Computed values

GaPO₄(011̄2) with a Cu(001) overlayer; r²SCAN+rVV10 with HSE06 band edges; n-SBH 1.55 eV
Ge₆Sn₁₇ (space group I4̄3m, #217), temperature: 300, bands: hse06, carriers: holes, doping: 19; strained cells' levels (r²SCAN, without spin-orbit coupling); deformation potential constant for holes 1.7 eV
Ga₇La₂Ni (space group I4₁md, #109); r²SCAN; minimum nickel–gallium bond distance d_min 2.34 angstrom; NN Ga–Ga separation 2.51 angstrom; minimum lanthanum–gallium bond distance d_min 3.20 angstrom
N₄TiV₃ (space group Pm3̄m, #221), neutral titanium vacancy (Vac_Ti), Ti-rich; r²SCAN; ΔEf without atomic relaxation 5.06 eV; ΔM_tot 0.2 Bohr magnetons
glassy (Ta₂O₅)₀.₅₅₉(Al₂O₃)₀.₂₄₃(BaO)₀.₁₉₈; r²SCAN+rVV10 (remark: a learned potential made the glass); average Born effective charge of Al 3.16 e; average Born effective charge of Ba 2.88 e; average Born effective charge of O -2.21 e; average Born effective charge of Ta 5.44 e
BaNi2P2 (space group I4/mmm), (105) surface, no spin; r²SCAN; WF 2.81 eV
Cl₄F₂K₂Pu (space group P1̄, #2); r²SCAN+U; Js 0.20 T
cuspidine-type Ga₂O₉Pr₄, gallium-on-praseodymium antisite (GaPr), site 4e at 0.17 0.62 0.57, in the growth that favours it most; r²SCAN with HSE06 band edges; E_f(q = +2, EF = E_VBM) -0.24 eV; E_f(q = 0, EF = E_VBM) 1.97 eV; E_f(q = -1, EF = E_VBM) 6.45 eV; E_f(q = -2, EF = E_VBM) 10.36 eV
monoclinic C₅Nb₆, at 300 K; r²SCAN; median mean free path (MFP) of heat-conducting phonons 130 nm; median group velocity of heat-carrying phonons 2.6 km s⁻¹; median heat-carrier lifetime 58 ps
Zr3Rh2PdZn2Al (space group Amm2); r²SCAN; interband ε2 at 0.5 eV 106; interband ε2 at 0.75 eV 43; interband ε2 at 1 eV 35; interband ε2 at 1.25 eV 22; interband ε2 at 1.5 eV 23; interband ε2 at 2 eV 25
Cl₃HPu₂ (space group C2/m, #12); r²SCAN; volume 24.4 Å3/atom
FeO₅ScSr₂ (space group Cmc2₁, #36); r²SCAN+U; valence-band separation Ev1 − Ev2 within the VBM spin channel 0.07 eV
ordered Cs₂Sn₀.₅Si₀.₅Se₃ (space group Cm, #8); r²SCAN+rVV10 shifted to the HSE06 gap; long-wavelength refractive index 2.06; electronic contribution to the dielectric constant 4.23; refractive index at a wavelength of 589 nm 2.16; zero-frequency electronic birefringence Δn(0) 0.138; birefringence at a wavelength of 589 nm 0.173; Abbe's number 12
CdMoTeO6 (space group P-421m), electrons; HSE06 with spin–orbit coupling; S (600 K, doping 1e+18 cm⁻³) -762 μV K⁻¹; S (600 K, doping 1e+19 cm⁻³) -564 μV K⁻¹; S (600 K, doping 1e+20 cm⁻³) -366 μV K⁻¹; S (600 K, doping 1e+21 cm⁻³) -170 μV K⁻¹
Ag2GaBO4 (space group I-4), electrons; r²SCAN with spin–orbit coupling (remark: The undoped crystal's own electrons and holes change the coefficient by 10 μV/K or more up to 10¹⁸ per cm³ at 900 K, and the second set's often at heavier doping and lower temperature too. Those values hang on the gap, and on giving electrons and holes the same relaxation time. r2SCAN usually makes a gap too narrow. HSE06 gives these bands a gap of 2.03 eV); (PF/τ)_max (300 K) 2.3 ×10¹⁰ W/(m K² s); (PF/τ)_max (600 K) 6.4 ×10¹⁰ W/(m K² s); (PF/τ)_max (900 K) 12 ×10¹⁰ W/(m K² s)
film of rhombohedral BaSnF₆(101̄0) on zinc-blende BN(100); r²SCAN+rVV10; work of separation 1.67 J m⁻²; minimum interfacial distance 1.37 angstrom; interfacial dipole -0.14 eV